Simulation summary

RPBE predicts that zinc blende mercury telluride has a conventional cell volume of 308.4 Å³, a number of atoms in the cell of 8 and a volume per atom of 38.56 Å³.
rev-vdW-DF2 predicts that Ca$_{2}$TeI$_{2}$ (R$\bar{3}$m) has a conventional cell volume (hexagonal axes) of 549.5 Å³ and a number of formula units Z of 3.
DFT-r2SCAN predicts that Al$_{2}$Ta$_{3}$N (P4$_{1}$32) has a conventional cell volume (24 atoms) of 343.7 Å³.
RPBE predicts that In2GaAlO6 (R3) has a conventional cell volume (hexagonal axes, 30 atoms) of 345.8 Å³ and a volume per atom of 11.53 Å³.
r2SCAN+rVV10 gives SnK$_{2}$Sb$_{2}$ (Ibam) a conventional cell volume (20 atoms) of 788.0 Å³.
DFT-r2SCAN predicts that Ir$_{4}$Rh$_{5}$Ta$_{4}$ (I4/m) has a conventional cell volume (26 atoms) of 391.0 Å³.
r2SCAN+rVV10 predicts that Mn$_{2}$Zn$_{11}$Ba$_{2}$As$_{2}$Te$_{6}$Se$_{6}$ (P222$_{1}$) has a conventional cell volume (Z = 2) of 1471 Å³ and a volume per atom of 25.36 Å³.
DFT-r2SCAN gives InK$_{3}$Br$_{4}$ (I4/mmm) a conventional cell volume of 578.4 Å³ and a number of atoms in the cell of 16.